YCoCuSi2 (I-4m2) was studied in r²SCAN, where its bulk modulus equals 130 GPa.
SrPtF6 (strontium platinum fluoride) (R-3) was studied in r²SCAN, where its electron density of states mass equals 10 m_e, its effective density of conduction states at 300 K equals 8e+20 per cm³, its distance to the next conduction band equals 0.00 eV, its hole mass equals 9.3 m_e, its hole density of states mass equals 19 m_e and its effective density of valence states at 300 K equals 2.1e+21 per cm³.
intermetallic ScNi9Al2 (P4/mmm) was studied in r²SCAN, where its interband ε2 (3 eV) equals 12 and its interband ε2 (5 eV) equals 8.1.
The (010) surface of BaAs3 (barium arsenide) (P2_1/c) (3.9 Å thin film) was studied in rev-vdW-DF2 (remark: doubtful: it includes the strain energy of another functional's geometry), where its surface energy equals 0.58 J/m2.
LiAgAl2Se4 (lithium silver aluminum selenide) (I-42m) was studied in GGA-PBEsol (remark: without LO-TO splitting), where its top optical phonon equals 407 cm-1.
Within LDA, ordered Cd0.8Zn0.2Se (R3m) (remark: doubtful: the gap is so narrow that the bands may be inverted) is found to have a hole mass (harmonic mean over directions) of 0.093 m_e.
intermetallic ScCo2Ga3 (Cmcm) was studied in r2SCAN+rVV10, where its shear modulus equals 56 GPa and its Young's modulus equals 144 GPa.
Within r2SCAN+D4, intermetallic LiIn (Fd-3m) is found to have an energy of formation of -0.35 eV/atom.
The (10-11) surface of C1 N2 Nd2 O2 (P-3m1) (6.2 Å thin film) was studied in GGA-PBEsol, where its mean distance to the nearest neighbour equals 1.773 Å, its distance between the film's outermost nuclei equals 4.330 Å and its shortest distance between two atoms equals 1.207 Å.
Ge4 O1 S7 (P1) was studied in SevenNet-0 (machine-learned potential), where its bulk modulus equals 15 GPa.
Within r²SCAN, Ge1 La1 Pd2 Si1 (I4mm) is found to have a density of 7.968 g/cm³, a mean distance to the nearest neighbour of 2.627 Å, a lattice constant a of 4.337 Å, a lattice constant c of 10.03 Å and a mean distance from the Pd site to its 4 nearest neighbours of 2.518 Å.
Bi1 Ge1 La4 Te2 (P2/m) was studied in r2SCAN+rVV10, where its states at the Fermi level equals 0.30 per eV per atom.
Within r²SCAN, ZrTi2AgC (zirconium titanium silver carbide) (P4/mmm) is found to have a states at the Fermi level of 0.53 per eV per atom.
Within MVS, CaAgSb (calcium silver antimonide) (Pnma) (under biaxial strain of +1.5% in the (001) plane, other dimensions fixed) is found to have a median energy of the optical transitions of 3.305 eV.
Within r²SCAN, intermetallic Ca3Zn8Sn3 (Immm) is found to have a volume of 20.6 Å³/atom.
Sr_{Mg} in MgW2O6 (magnesium tungsten oxide) (Pmn2_1) (1 in every 4 substituted) was studied in OFR2 (remark: doubtful: it includes the strain energy of another functional's geometry), where its substitution energy equals -1.43 eV.
CaCoSn (P4/nmm) was studied in r2SCAN+rVV10, where its volume equals 22.7 Å³/atom.
amorphous In58Sn42 oxide was studied in r2SCAN+rVV10 (remark: a learned potential made the glass), where its density equals 6.770 g/cm³, its Young's modulus equals 116.385 GPa, its mean coordination of the cations equals 5.767, its mean bond length equals 2.120 Å and its formation energy equals -1.769 eV/atom.
intermetallic HfAu3 (Pmmn) was studied in PBEsol with spin–orbit coupling, where its resistivity rise at 300 K equals 0.34 % per K, its resistivity at 77 K equals 4.9 μΩ cm, its resistivity of 8nm wire along best of three axes at 300 K equals 27 μΩ cm, its current weighted mean free path at 300 K equals 7.2 nm, its Drude lifetime at 300 K equals 11 fs and its electronic thermal conductivity by Wiedemann Franz at 300 K equals 32 W/(m K).
Y3RuPd2 (P4/mmm) was studied in r²SCAN, where its reflectance (450 nm) equals 42 %, its reflectance (550 nm) equals 51 %, its reflectance (633 nm) equals 58 % and its reflectance (650 nm) equals 59 %.
Br_{N} in β-zirconium nitride bromide (under the most favorable growth conditions for the defect) was studied in r2SCAN+rVV10 with HSE06 band edges (remark: further charges may be stable), where its formation energy with Fermi level at valence band top (charge +2) equals 0.45 eV.
Within r²SCAN, Cu2C2N3H2Cl2 (Imma) is found to have an interband ε2 (0.5 eV) of 13, an interband ε2 (0.75 eV) of 1.9, an interband ε2 (1 eV) of 1.8, an interband ε2 (1.25 eV) of 2.0, an interband ε2 (1.5 eV) of 0.62 and an interband ε2 (2 eV) of 0.05.
Neutral Ti_{W} in intermetallic Ti5WRu4 (P4/mmm) (40-atom supercell) was studied in r²SCAN, where its density of states within about 0.4 eV of the Fermi level equals 0.475 states/eV per atom.
Co1 Cr2 S1 Se3 (Cm) (temperature: 300 K) was studied in r²SCAN, where its cubic forces at classical thermal displacements percent of harmonic equals 17, its four phonon percent of heat carrying phonons scattering equals 9 and its tunnelling percent of conductivity equals 3.